Calculated properties

We ran DFT-r2SCAN on RuIrNi3Al5 (P-1) (P-1 order with 67% unlike pairs) and found that its cell volume per atom is 13 A^3/atom.
When N incorporated on the O sublattice (NO) in Lu(SeO3)F (P21/m) (site multiplicity 2, Wyckoff letter e, coordinates 0.08 0.25 0.47) is calculated with r²SCAN with HSE06 band edges, the 300 K emission peak width (FWHM) for capture of a CBM electron by the 0 charge state is 0.60 eV.
We ran r²SCAN+rVV10 on Rb4PaU3Te8 (rubidium protactinium uranium telluride) (R-3m) and found that its saturation magnetic polarisation J_s is 0.21 T and its electron spin polarisation at ε_F is 100 %.
We ran DFT-r2SCAN on SrCu2Ag3 (P6/mmm) and found that its K_0 is 79 GPa.
We ran dielectric-dependent PBE0 on amorphous Nb0.8Tb0.2O2.3 on GaN (remark: a learned potential made the glass; 4f levels left out) and found that its theoretical insulator band gap is 5.171 eV.
When the 193Ir Mössbauer spectrum of TaCoIrAl intermetallic (F-43m) is calculated with DFT-r2SCAN, the Ir isomer shift relative to Ir metal is 1.25 mm/s and the Mössbauer quadrupole splitting of iridium is 0.00 mm/s.
When MoWGe4 (molybdenum tungsten germanide) (Cmmm) is calculated with TM, the theoretical VBM–CBM gap is 0.0 eV.
When Hf2Nb3Ga4 intermetallic (P21/c) is calculated with DFT-r2SCAN, the formation enthalpy is -0.5 eV atom⁻¹.
When Na4Y3InO8 (sodium yttrium indium oxide) (R-3m) is calculated with r²SCAN shifted to the HSE06 gap, the n(0) is 1.82, the high-frequency dielectric constant ε_∞ is 3.31, the index of refraction at 589 nm is 1.85, the zero-frequency electronic birefringence Δn(0) is 0.084, the refractive-index anisotropy at 589 nm is 0.091 and the V_d is 37.
We ran SG4 on CaZnSe2 (calcium zinc selenide) (R-3m) and found that its cell volume per atom is 22 A^3/atom.
We ran PET-OMat-S (machine-learned potential) on RuCo4NiAl2 (R-3m) and found that its lowest zone-centre optic mode frequency (negative when imaginary) is 112.4 cm-1.
When NiPtF6 (nickel platinum fluoride) (P-31c) is calculated with r²SCAN+U (remark: without LO-TO splitting), the ω_max(Γ) is 640 cm-1.